Computed values

When barium disulfide in I4/mcm, No. 140 is calculated with r2SCAN+rVV10, the volume of the unit cell is 327.1 Å³ and the number of atoms in the cell is 12.
We ran DFT (PBEsol) on Sr2PbHfO6 in Fm-3m and found that its volume of the unit cell is 574.2 Å³, its number of formula units Z is 4 and its volume per atom is 14.36 Å³.
When Ti3Mo4C5 in R-3m is calculated with DFT (r2SCAN), the volume of the unit cell (hexagonal axes, 36 atoms) is 403.6 Å³.
We ran MS-PBEl on PtSbS in P2_13, No. 198 and found that its volume of the unit cell is 239.7 Å³ and its number of formula units Z is 4.
When Ca2BAsN4 in I-4 is calculated with DFT (r2SCAN), the volume of the unit cell (16 atoms) is 179.2 Å³.
We ran DFT (r2SCAN) on Ni3CoNb2 in P6_3/mmc, No. 194 (remark: doubtful) and found that its volume of the unit cell (12 atoms) is 153.4 Å³ and its volume per atom is 12.78 Å³.
When HgV6Ge in Pm-3, No. 200 is calculated with DFT (PBEsol), the volume of the unit cell (8 atoms) is 111.2 Å³.
When Ni2Co2Fe in C2/m, No. 12 is calculated with DFT (PBEsol), the volume of the unit cell (10 atoms) is 105.6 Å³.
When Pd5IrGeSi2 in Amm2 is calculated with PET-OMAD-S (machine-learned potential), the volume of the unit cell (Z = 2) is 256.7 Å³.
We ran PET-OMAD-S (machine-learned potential) on delafossite CuInO2 in R-3m and found that its volume of the unit cell (hexagonal axes, Z = 3) is 163.8 Å³ and its volume per atom is 13.65 Å³.
We ran DFT (r2SCAN) on β-SnNa and found that its volume of the unit cell is 1900 Å³, its number of formula units Z is 32 and its volume per atom is 29.69 Å³.
We ran mBEEF on BiFrBr6 in R-3, No. 148 and found that its volume of the unit cell (hexagonal axes) is 956.8 Å³ and its number of atoms in the cell is 24.